Calculated properties

Q: What does r2SCAN+U give for NiV3(PO4)4 (space group Pm)?
A: The unit cell volume is 270.5 Å³, the number of atoms in the cell is 24 and the volume per atom is 11.27 Å³.

Q: What does PET-OMat-S (machine-learned potential) give for NiSb (space group Cmcm)?
A: The unit cell volume (Z = 4) is 139.9 Å³ and the volume per atom is 17.48 Å³.

Task: estimate the MACE-MPA-0 (machine-learned potential) result for Na4CuO3 (space group Cc).
Answer: unit cell volume 476.3 Å³ and number of formula units Z 4

Q: What does r2SCAN give for Ca2GdOsO6 (space group C2/m)?
A: The unit cell volume is 265.6 Å³ and the number of formula units Z is 2.

Q: What does vdW-DF2 give for MgAg2TiS4 (space group I-42m)?
A: The unit cell volume is 402.6 Å³, the number of atoms in the cell is 16 and the volume per atom is 25.17 Å³.

Q: What does rev-vdW-DF2 give for HoAu3 (space group Pmmn)?
A: The unit cell volume is 155.7 Å³ and the number of formula units Z is 2.

Q: What does revPBE give for orthorhombic PdGe?
A: The unit cell volume (Z = 4) is 135.0 Å³.

Task: estimate the HSE06 result for LaSH (space group P-6m2).
Answer: unit cell volume (3 atoms) 54.36 Å³ and volume per atom 18.12 Å³